orthorhombic GaMg(100) in Cmcm (9.8 Å thick) was studied in TM, where its WF equals 3.9 eV. Within DFT-r2SCAN, orthorhombic Ir3Co7(110) in Amm2 is found to have a WF of 4.7 eV. The (010) surface of Mo2Co3Si4 in Imm2 (5.8 Å film) was studied in DFT-PBEsol, where its WF equals 4.6 eV. orthorhombic Bi2Ca3O(110) in Cmcm was studied in r2SCAN+rVV10, where its WF equals 4.0 eV. Within DFT-r2SCAN, tetragonal Ni4Si(121) in I4/m (spin polarisation off) is found to have a WF of 5.1 eV. Within DFT-r2SCAN, the (10-10) surface of Ta3V3Rh2 in R32 (10.0 Å film) is found to have a WF of 4.1 eV. Within MVS, orthorhombic CuIrMg3(110) in Cmcm (8.6 Å thick) is found to have a WF of 3.6 eV. Within DFT-r2SCAN, tetragonal AlCu8(301) in I4/mmm is found to have a WF of 4.9 eV. Within DFT-HSE06, tetragonal AuCo2Hf2(100) in P4/mbm (6.9 Å thick) is found to have a WF of 3.7 eV. cubic AlNbRu2(111) in Fm-3m (outermost layer a half layer of Ru, subsurface Nb) was studied in DFT-r2SCAN, where its WF equals 4.0 eV. A (110) film of Sc4RhGa3 (about 9 Å thick, with Al for the outermost Ga) was studied in DFT-HSE06, where its WF equals 3.9 eV. Within DFT-r2SCAN, trigonal Fe2NbC2(201) in P-3m1 is found to have a WF of 3.5 eV. Within DFT-r2SCAN, tetragonal TiHf4C5(100) in I4/m (outermost layer a half layer of TiC, subsurface HfC) is found to have a WF of 4.0 eV. tetragonal Mn3Ti5(101) in P4/mmm (outermost layer Mn, subsurface Mn and Ti) was studied in DFT-r2SCAN, where its WF equals 3.7 eV. Within DFT-r2SCAN, tetragonal Cu4Zr3Si6(001) in I4/mmm (outermost layer 2 Cu, subsurface Si) is found to have a WF of 4.8 eV. orthorhombic NbTa2B2(101) in Cmmm was studied in DFT-r2SCAN, where its WF equals 4.3 eV. Within DFT-r2SCAN, cubic cobalt triphosphide(110) in Im-3 (outermost layer a half layer of P, subsurface 2 P) is found to have a WF of 5.1 eV. Within DFT-r2SCAN, cubic AuPt4U(110) in F-43m (outermost layer UPt2Au, subsurface 2 Pt) is found to have a WF of 4.2 eV. rhombohedral VTiZr2C4(11-20) in R3m (6.3 Å thick) was studied in DFT-r2SCAN, where its WF equals 3.2 eV. tetragonal AgMg2Sc2(101) in I4/mmm (outermost layer Mg, subsurface Sc) was studied in DFT-r2SCAN, where its WF equals 3.5 eV. rhombohedral B6C(10-11) in R-3m (outermost layer a half layer of C, subsurface C) was studied in DFT-r2SCAN, where its WF equals 4.9 eV. Within DFT-r2SCAN, tetragonal Al2Co3Mo(100) in P4/mmm (outermost layer 3 Co, subsurface MoAl2) is found to have a WF of 4.4 eV. monoclinic RuZnSr2O6(20-1) in C2/m (outermost layer SrO2, subsurface O) was studied in DFT-r2SCAN, where its WF equals 4.5 eV. orthorhombic WTa(131) in Cmmm was studied in DFT-r2SCAN, where its WF equals 4.8 eV. The (100) surface of BaZn2AlSn in I4mm (4.6 Å film) was studied in DFT-HSE06, where its WF equals 3.4 eV. hexagonal Ni7B3(10-10) in P63mc (spin polarisation off) was studied in DFT-r2SCAN, where its WF equals 4.9 eV. Within mBEEF, hexagonal Sn6Fe6Hf(10-11) in P6/mmm (8.1 Å thick) (remark: not the ground state) is found to have a WF of 4.5 eV. Within DFT-r2SCAN, the (101) surface of Hf2NbSb in P4/mmm (ending in Nb over Hf) is found to have a WF of 3.6 eV. Within optPBE-vdW, rhombohedral Al5CuCo(11-20) in R3m (4.2 Å thick) is found to have a WF of 4.4 eV. trigonal Mg2B(10-11) in P-3m1 (outermost layer Mg, subsurface Mg and B) was studied in DFT-r2SCAN, where its WF equals 3.7 eV. Within DFT-r2SCAN, monoclinic barium pernitride(110) in C2/c (outermost layer Ba, subsurface N) is found to have a WF of 2.3 eV. Within DFT-PBEsol, a (001) surface slab of Ni2Mo (≈11 Å thick, Ni → Co substitution at the outermost Ni sites) is found to have a WF of 4.3 eV.